Q: What does Boltzmann equation in PET-MAD, on a structure that the potential relaxed and DFT didn't give for Cs2NaBi in P6_3/mmc, No. 194 (temperature: 300)?
A: The share of the lattice thermal conductivity that is tunnelling between modes at 300 K by the Boltzmann equation in a learned potential is 4.55 %, the share of the heat-carrying phonons' scattering that is by four-phonon collisions at 300 K by the Boltzmann equation in a learned potential is 23.9 %, the free path beyond which half of the heat is carried at 300 K by the Boltzmann equation in a learned potential is 13.6 nm, the lattice thermal conductivity along a at 300 K by the Boltzmann equation in a learned potential is 0.87 W/(m K), the lattice thermal conductivity along b at 300 K by the Boltzmann equation in a learned potential is 0.87 W/(m K) and the lattice thermal conductivity along c at 300 K by the Boltzmann equation in a learned potential is 0.78 W/(m K).

Task: estimate the r2SCAN result for Sr7PbTa32O88 in P312, No. 149.
Answer: magnetic moment 0.00 μB/atom

Task: estimate the r2SCAN+rVV10 result for hexagonal PbI2(0001) [4H polytype] on rhombohedral RbSmO2(10-14).
Answer: work of separation 0.256 J/m², shortest distance across 3.31 Å and interface dipole 0.561 eV

Q: What does r2SCAN give for ScTi4Ni5 in P4/mmm, No. 123?
A: The volume is 13.9 Å³/atom.

Task: estimate the r2SCAN result for Y3PdAl2 in P4/mmm, No. 123.
Answer: plasma frequency 3.39 eV, rms Fermi velocity 5.31 ×10⁵ m/s, resistivity times mean free path 23.6 ×10⁻¹⁶ Ω m², lowest plasma frequency 3.04 eV, highest plasma frequency 3.55 eV and resistivity times mean free path along best axis 21.5 ×10⁻¹⁶ Ω m²

Q: What does r2SCAN+rVV10 give for Cd2Sn2SbAs3 in C2?
A: The shear modulus is 24 GPa and the Young's modulus is 62 GPa.

Task: estimate the r2SCAN+U result for Ra2MnUO6 in Fm-3m, No. 225.
Answer: effective density of valence states at 300 K 6.9e+20 per cm³, distance to the next valence band of its spin 0.00 eV and distance to the valence top of the other spin 1.35 eV

Task: estimate the r2SCAN result for MgCdS2 in Cm, No. 8.
Answer: elastic constant (C44) 25.2 GPa, elastic constant (C55) 20.4 GPa, elastic constant (C66) 13.9 GPa, elastic constant (C15) 3.1 GPa, elastic constant (C25) 6.9 GPa and elastic constant (C35) -10.4 GPa

Q: What does DD-RSH-CAM give for Sc on Hf's site in Cs2HfF6 in P-3m1 (remark: further charges may be stable)?
A: The transition level above valence band (0/-1) is 4.78 eV and the transition level below conduction band (0/-1) is 8.73 eV.

Task: estimate the PBEsol result for Si4C3Ge in P-43m (at 3 GPa) (remark: metallic, and in good metals electrons carry most of the heat; the lattice part leaves out scattering by electrons, so may be too high).
Answer: lowest optical phonon at the zone centre (negative if imaginary) 195.8 cm⁻¹, mean lattice thermal conductivity at 300 K 73.72 W/(m K) and mean lattice thermal conductivity at 300 K with a single isotope of each element 86.72 W/(m K)

Task: estimate the HSE06 result for FeTa2Se6 in C2/m, No. 12.
Answer: computed band gap 0.00 eV

Q: What does PBE give for Cs2PdSe8 in I4_1/acd, No. 142?
A: The formation energy is -0.52 eV/atom.

Task: estimate the HSE06 result for BaSr2NiO4 in C2/c (at 2.5 GPa).
Answer: lowest optical phonon at the zone centre (negative if imaginary) -526.9 cm⁻¹

Q: What does r2SCAN give for ScMo2 in Fd-3m, No. 227?
A: The absorption of a small sphere in water (400 to 700 nm) is 11 μm²/μm³ and the absorption of a small sphere in water (700 to 1350 nm) is 3.8 μm²/μm³.

Task: estimate the r2SCAN+U result for ZnNiO2 in R-3m, No. 166.
Answer: shear modulus 85 GPa and Young's modulus 225 GPa

Task: estimate the r2SCAN result for Mn2Ni9Ga in P4/mmm, No. 123.
Answer: reflectance (450 nm) 59 %, reflectance (550 nm) 63 %, reflectance (633 nm) 62 % and reflectance (650 nm) 61 %

Task: estimate the r2SCAN result for ScZrGa in P63/mmc.
Answer: quadrupole coupling size (Zr) 11.4 MHz, highest NQR line (Zr) 3.41 MHz, field gradient Vzz (Ga) 2.71 ×10²¹ V/m², field gradient's asymmetry (Ga) 0.33, quadrupole coupling size (Ga) 11.2 MHz and highest NQR line (Ga) 5.70 MHz

Task: estimate the r2SCAN result for Nb2Mn3Ga in P6_3/mmc, No. 194.
Answer: volume 14.7 Å³/atom

Task: estimate the r2SCAN result for A15 V3Si in Pm-3n.
Answer: mean field temperature 29 K, Curie Weiss temperature 29 K and magnon bandwidth 108 meV

Q: What does r2SCAN + SOC give for n-type conduction in chalcopyrite BeSnP2?
A: The Seebeck coefficient at 600 K (doping 1e+18 per cm³) is -554 μV/K, the Seebeck coefficient at 600 K (doping 1e+19 per cm³) is -357 μV/K, the Seebeck coefficient at 600 K (doping 1e+20 per cm³) is -176 μV/K and the Seebeck coefficient at 600 K (doping 1e+21 per cm³) is -81 μV/K.

Q: What does LDA give for SnPbTi2O6 in I4mm, No. 107?
A: The mean electronic relative permittivity is 6.600 and the long-wavelength refractive index (mean over directions) is 2.569.

Task: estimate the r2SCAN with HSE06 band edges result for an Al substitutional on Ge (AlGe) in Ge(TeO3)2 in P2_1/c, No. 14.
Answer: zero phonon line (electron capture at charge 0) 4.07 eV, relaxation energy (electron capture at charge 0) 1.24 eV, mean phonon energy (electron capture at charge 0) 63 meV, lower bound on the Huang Rhys factor (electron capture at charge 0) 19.5, classical barrier to nonradiative capture (electron capture at charge 0) 1.62 eV and emission peak if radiative (electron capture at charge 0) 2.83 eV

Task: estimate the r2SCAN result for Hf5Co4In in P4/mmm, No. 123.
Answer: mean Bader basin volume (Hf) 15.0 Å³, mean Bader basin volume (Co) 17.7 Å³ and mean Bader basin volume (In) 25.1 Å³

Q: What does PET-OMAD-S (machine-learned potential) give for NaHClBr in Cm (-0.75% biaxial strain in the (100) plane)?
A: The volume is 25.7 Å³/atom.

Task: estimate the r2SCAN result for AcRuSiH in P4/nmm, No. 129.
Answer: permittivity at 633 nm (ε1) 6.3 and permittivity at 633 nm (ε2) 10

Q: What does r2SCAN+U give for MnScPaO6 in P312, No. 149?
A: The volume is 12.0 Å³/atom.

Q: What does r2SCAN give for the (1 0 0) surface plane of Ruddlesden–Popper NaPrTiO4 (7.4 Å thick film)?
A: The magnetic moment is 0.29 μB/atom.

Task: estimate the r2SCAN+rVV10 result for rhombohedral Al2O3(01-12) on half-Heusler LiZnN(100), coincidence cell 2.
Answer: work of separation 2.10 J/m², shortest distance across 1.79 Å and interface dipole 1.05 eV

Task: estimate the PBEsol result for RbCdInBr6 in P312.
Answer: volume 36.1 Å³/atom

Task: estimate the r2SCAN+U result for Sr2Cu(PO4)2 in C2/m, No. 12.
Answer: volume 14.2 Å³/atom

Q: What does r2SCAN give for K2Ag2GeS4 in Fddd, No. 70?
A: The mean Bader basin volume (K) is 21.9 Å³, the mean Bader basin volume (Ag) is 23.4 Å³, the mean Bader basin volume (Ge) is 12.9 Å³ and the mean Bader basin volume (S) is 30.3 Å³.

Task: estimate the HSE06 + SOC result for p-type carriers in alpha-V2O5 in Pmmn, No. 59.
Answer: Seebeck coefficient at 600 K (doping 1e+18 per cm³) 785 μV/K, Seebeck coefficient at 600 K (doping 1e+19 per cm³) 586 μV/K, Seebeck coefficient at 600 K (doping 1e+20 per cm³) 389 μV/K and Seebeck coefficient at 600 K (doping 1e+21 per cm³) 200 μV/K